r2SCAN run on MgNbNiIr in F-43m, no. 216 finished: energy above hull = 37 meV/atom, cohesive energy = 5.37 eV/atom, states at Fermi level = 0.08 per eV per atom, unenhanced Sommerfeld coefficient = 0.80 mJ/(mol K²), density = 10.27 g/cm³, formation energy with spin-orbit coupling = -0.383 eV/atom
r2SCAN run on Hf2Zr4C3P3 in C2/c, no. 15 finished: energy above hull = 68 meV/atom, cohesive energy = 6.95 eV/atom, states at Fermi level = 0.41 per eV per atom, unenhanced Sommerfeld coefficient = 11.5 mJ/(mol K²), density = 7.54 g/cm³, formation energy with spin-orbit coupling = -1.239 eV/atom
r2SCAN run on Ba2SrBiO6 in P-31c, no. 163 finished: energy above hull = 137 meV/atom, cohesive energy = 4.63 eV/atom, states at Fermi level = 0.67 per eV per atom, unenhanced Sommerfeld coefficient = 15.7 mJ/(mol K²), density = 5.70 g/cm³, formation energy with spin-orbit coupling = -2.068 eV/atom
r2SCAN+rVV10 run on amorphous Si78B22 oxynitride with 70% N (remark: a learned potential made the glass) finished: vibrational entropy at 300 K = 1.23 k_B per atom, zero-point energy = 116 meV/atom
r2SCAN run on Ca2Pd3PtAs4 in P-4m2, no. 115 finished: energy above hull = 93 meV/atom, cohesive energy = 4.13 eV/atom, states at Fermi level = 0.41 per eV per atom, unenhanced Sommerfeld coefficient = 9.7 mJ/(mol K²), density = 7.76 g/cm³, formation energy with spin-orbit coupling = -0.764 eV/atom
r2SCAN run on MgNi2RuC in P4/mmm, no. 123 finished: energy above hull = 11 meV/atom, cohesive energy = 5.10 eV/atom, states at Fermi level = 0.12 per eV per atom, unenhanced Sommerfeld coefficient = 1.45 mJ/(mol K²), density = 7.34 g/cm³
r2SCAN run on Sc10B2Br15 in P-1, no. 2 finished: energy above hull = 0.0 meV/atom, cohesive energy = 4.35 eV/atom, states at Fermi level = 0.29 per eV per atom, unenhanced Sommerfeld coefficient = 18.4 mJ/(mol K²), density = 4.15 g/cm³
r2SCAN+rVV10, harmonic, at constant volume run on CdI2-type SiS2 finished: harmonic heat capacity at 298 K by r2SCAN = 61.8 J/(mol K); vs expt.: SiS2 (Ibam): heat capacity = 77.5 J/(mol K) (298 K)